{"compound": "Cs3As", "space_group": "Fm-3m, No. 225", "method": "HSE", "enthalpy of formation [eV/atom]": -0.25}
{"compound": "Nb2Fe3Co", "space_group": "P63/mmc, No. 194", "method": "MACE-MPA-0 (machine-learned potential)", "enthalpy of formation [eV/atom]": -0.15}
{"compound": "Fe4CoNi", "space_group": "P3m1", "method": "r²SCAN", "enthalpy of formation [eV/atom]": -0.10}
{"compound": "MgIn2ZnF6", "space_group": "Fm-3m, No. 225", "method": "HSE", "remark": "doubtful: it includes the strain energy of another functional's geometry", "enthalpy of formation [eV/atom]": -2.47}
{"compound": "BaAuSi", "space_group": "P-6m2, No. 187", "method": "r²SCAN", "enthalpy of formation [eV/atom]": -0.67}
{"compound": "YRh2Ge", "space_group": "P63/mmc, No. 194", "method": "r²SCAN", "enthalpy of formation [eV/atom]": -0.93}
{"compound": "NbNi3Si4", "space_group": "R3, No. 146", "method": "TM", "remark": "doubtful: it includes the strain energy of another functional's geometry", "enthalpy of formation [eV/atom]": -0.47}
{"compound": "Sr4IrAg", "space_group": "C2/c", "method": "r²SCAN", "enthalpy of formation [eV/atom]": -0.20}
{"compound": "NiPd6Cu5", "space_group": "Cmmm, No. 65", "method": "r²SCAN", "enthalpy of formation [eV/atom]": -0.10}
{"compound": "Pt2CuAl5", "space_group": "Pm, No. 6", "method": "HSE", "remark": "doubtful: it includes the strain energy of another functional's geometry", "enthalpy of formation [eV/atom]": -0.61}
{"compound": "Li2TlICl2", "space_group": "I-42m, No. 121", "method": "GGA-PBEsol", "enthalpy of formation [eV/atom]": -1.43}
{"compound": "CsPbVSe4", "space_group": "P21/m", "method": "r2SCAN+rVV10", "enthalpy of formation [eV/atom]": -0.93}
{"compound": "Ti3CoIr2Rh3Al3", "space_group": "Imm2, No. 44", "method": "r²SCAN", "enthalpy of formation [eV/atom]": -0.98}
{"compound": "Sr2GaNbO6", "space_group": "Fm-3m, No. 225", "method": "optB88-vdW", "enthalpy of formation [eV/atom]": -3.05}
{"compound": "FePd6Cu", "space_group": "P4/mmm, No. 123", "method": "PET-OMat-S (machine-learned potential)", "enthalpy of formation [eV/atom]": -0.10}
{"compound": "Cd2HgZnSTe3", "space_group": "Amm2, No. 38", "method": "r2SCAN+SOC", "enthalpy of formation [eV/atom]": -0.47}
{"compound": "Fe2MnGa", "space_group": "Fm-3m, No. 225", "method": "DFT-LDA", "enthalpy of formation [eV/atom]": -0.06}
{"compound": "SrTiF6", "space_group": "Fm-3m, No. 225", "method": "HSE", "enthalpy of formation [eV/atom]": -3.84}
{"compound": "Ti3PtN", "space_group": "Pm-3m, No. 221", "method": "r²SCAN", "enthalpy of formation [eV/atom]": -1.34}
{"compound": "Co6Si2B", "space_group": "P-62m, No. 189", "method": "r²SCAN", "enthalpy of formation [eV/atom]": -0.24}
{"compound": "CeNd2Os2", "space_group": "Immm, No. 71", "method": "r²SCAN", "enthalpy of formation [eV/atom]": -0.19}
{"compound": "AgCu5Sn2", "space_group": "Amm2, No. 38", "method": "MACE-MPA-0 (machine-learned potential)", "enthalpy of formation [eV/atom]": 0.04}
{"compound": "C16H13Br2NO", "space_group": "P21/m, No. 11", "method": "r2SCAN+rVV10", "enthalpy of formation [eV/atom]": -0.06}
{"compound": "Cs8Pb7SnO12", "space_group": "P21/m, No. 11", "method": "HSE", "enthalpy of formation [eV/atom]": -1.22}
{"compound": "Ta2NbO7F", "space_group": "Cmmm, No. 65", "method": "r²SCAN", "enthalpy of formation [eV/atom]": -3.09}
{"compound": "Cs2U2S5", "space_group": "Cmce, No. 64", "method": "r2SCAN+rVV10", "enthalpy of formation [eV/atom]": -1.76}
{"compound": "Ag2BiCl5", "space_group": "C2/c, No. 15", "method": "r2SCAN+rVV10", "enthalpy of formation [eV/atom]": -0.93}
{"compound": "LiMg2Ga", "space_group": "Fm-3m", "method": "r²SCAN", "enthalpy of formation [eV/atom]": -0.20}
{"compound": "Hf2Ti2Fe3Ir", "space_group": "P4mm", "system": "2 + 2 superlattice", "method": "GGA-PBEsol", "enthalpy of formation [eV/atom]": -0.51}
{"compound": "MgZn2Ge3As6", "space_group": "C2, No. 5", "method": "GGA-PBEsol", "enthalpy of formation [eV/atom]": -0.12}
{"compound": "Fr2Te", "space_group": "Fm-3m, No. 225", "method": "r2SCAN+rVV10", "enthalpy of formation [eV/atom]": -1.15}
{"compound": "Mg2SiGeAs4", "space_group": "I-4, No. 82", "method": "AM05", "enthalpy of formation [eV/atom]": -0.26}